DFT results

When trigonal Al3PAsSb (space group P3m1, #156) is calculated with DFT (r2SCAN), the unit cell volume is 144.7 Å³ and the number of atoms in the cell is 6.
We ran EAM (force field) on hexagonal PtCu15 (space group P-6m2, #187) and found that its unit cell volume is 190.4 Å³, its number of atoms in the cell is 16 and its volume per atom is 11.90 Å³.
When CsSrF3 (space group Pm-3m) is calculated with PET-OMat-S+D3(BJ) (machine-learned potential), the cell volume V (5 atoms) is 110.2 Å³.
When γ-Nb4N3 (space group I4/mmm) is calculated with r²SCAN+rVV10, the conventional cell volume (14 atoms) is 165.5 Å³ and the volume per atom is 11.82 Å³.